First-principles data

## MnCuAsS (space group Cmcm)
r2SCAN results
net moment: 0.00 μB per formula unit

## Ti2Ta3B6 (space group Cmmm)
r2SCAN results
net magnetic moment: 0.00 μB per formula unit